| Compound | Symmetry | Theory | Result |
|---|---|---|---|
| BaPdSb2 | #63 | r²SCAN | plasma frequency 3.5 eV; Fermi velocity vF (rms) 0.69 ×10⁶ m/s; logarithmic average phonon frequency ω_log 9.2 meV; root-mean-square phonon energy ħω_2 weighted by electron–phonon coupling 11 meV; product λ⟨ω²⟩ of electron-phonon coupling strength and mean-square phonon energy 44 meV²; phonon energy at which the cumulative electron-phonon coupling λ(ω) reaches half its total 8.8 meV |
| β-LiSn | - | PBEsol + spin-orbit coupling | plasma frequency 4.7 eV; Fermi velocity vF (rms) 0.86 ×10⁶ m/s; D(EF) including both spins 0.23 per eV per atom; electron-phonon coupling parameter λep 0.41; λtr 0.40; energy below which phonons contribute 50% of the transport coupling constant λtr 9.2 meV |
| ZrNi4Zn | #216 | r²SCAN | plasma frequency 2.9 eV; Fermi velocity vF (rms) 0.27 ×10⁶ m/s; logarithmic average phonon frequency ω_log 16 meV; root-mean-square phonon energy ħω_2 weighted by electron–phonon coupling 20 meV; product λ⟨ω²⟩ of electron-phonon coupling strength and mean-square phonon energy 96 meV²; phonon energy at which the cumulative electron-phonon coupling λ(ω) reaches half its total 15 meV |
| NbIr | #123 | PBEsol + spin-orbit coupling | plasma frequency 7.7 eV; Fermi velocity vF (rms) 0.65 ×10⁶ m/s; logarithmic average phonon frequency ω_log 12 meV; root-mean-square phonon energy ħω_2 weighted by electron–phonon coupling 15 meV; product λ⟨ω²⟩ of electron-phonon coupling strength and mean-square phonon energy 200 meV²; phonon energy at which the cumulative electron-phonon coupling λ(ω) reaches half its total 13 meV |
| C14 Laves phase ZrRe2 | - | r²SCAN | plasma frequency 4.2 eV; Fermi velocity vF (rms) 0.40 ×10⁶ m/s; logarithmic average phonon frequency ω_log 14 meV; root-mean-square phonon energy ħω_2 weighted by electron–phonon coupling 15 meV; product λ⟨ω²⟩ of electron-phonon coupling strength and mean-square phonon energy 230 meV²; phonon energy at which the cumulative electron-phonon coupling λ(ω) reaches half its total 14 meV |
| Nb5Si3B | #193 | r²SCAN | plasma frequency 3.6 eV; Fermi velocity vF (rms) 0.39 ×10⁶ m/s; D(EF) including both spins 0.47 per eV per atom; electron-phonon coupling parameter λep 0.47; λtr 0.48; energy below which phonons contribute 50% of the transport coupling constant λtr 22 meV |
| CuIn2 | Fm-3m | r²SCAN | plasma frequency 8.5 eV; Fermi velocity vF (rms) 1.35 ×10⁶ m/s; D(EF) including both spins 0.32 per eV per atom; electron-phonon coupling parameter λep 0.32; λtr 0.30; energy below which phonons contribute 50% of the transport coupling constant λtr 12 meV |
| La2Pd2Ag | #127 | r²SCAN | plasma energy ħω_p along a 3.4 eV; ωp (E ∥ c) 3.7 eV |